## bilayer with In2Se3-up on top of BiI₃
r2SCAN+rVV10 with HSE06 band edges results
remark: this method failed a lab check: barrier for holes
valence band offset (BiI₃ relative to In₂Se₃-up): 0.052 eV

## bilayer with SnS₂ on top of In2Se3-tet
r2SCAN+rVV10 with HSE06 band edges results
remark: this method failed a lab check: barrier for holes
valence band offset (In₂Se₃-tet relative to SnS₂): 1.859 eV

## SnSe2 on MoS2
r2SCAN+rVV10 with HSE06 band edges results
remark: this method failed a lab check: barrier for holes
valence band offset (MoS₂ relative to SnSe₂): 0.271 eV

## bilayer with SnSe on top of ZnPS₃
r2SCAN+rVV10 with HSE06 band edges results
remark: this method failed a lab check: barrier for holes
valence band offset (ZnPS₃ relative to SnSe): -2.078 eV

## bilayer with HfSe₃ on top of GaSe
r2SCAN+rVV10 with HSE06 band edges results
remark: this method failed a lab check: barrier for holes
valence band offset (GaSe relative to HfSe₃): -0.636 eV

## WSSe on ZrSeS
r2SCAN+rVV10 with HSE06 band edges results
remark: this method failed a lab check: barrier for holes
valence band offset (ZrSeS relative to WSSe): -0.985 eV

## MoS2 on WSeS
r2SCAN+rVV10 with HSE06 band edges results
remark: this method failed a lab check: barrier for holes
valence band offset (WSeS relative to MoS₂): 0.329 eV

## bilayer with MoSe₂ on top of ZrSeS
r2SCAN+rVV10 with HSE06 band edges results
remark: this method failed a lab check: barrier for holes
valence band offset (ZrSeS relative to MoSe₂): -0.598 eV

## bilayer with phosphorene on top of Mo₀.₇₅W₀.₂₅S₂
r2SCAN+rVV10 with HSE06 band edges results
remark: this method failed a lab check: barrier for holes
valence band offset (Mo₀.₇₅W₀.₂₅S₂ relative to phosphorene): -0.740 eV

## HfS2 on TeO2
r2SCAN+rVV10 with HSE06 band edges results
remark: this method failed a lab check: barrier for holes
valence band offset (TeO₂ relative to HfS₂): 0.277 eV

## bilayer with MoS₂ on top of HfNBr
r2SCAN+rVV10 with HSE06 band edges results
remark: this method failed a lab check: barrier for holes
valence band offset (HfNBr relative to MoS₂): -0.754 eV

## bilayer with InOBr on top of CdPSe₃
r2SCAN+rVV10 with HSE06 band edges results
remark: this method failed a lab check: barrier for holes
valence band offset (CdPSe₃ relative to InOBr): 1.74 eV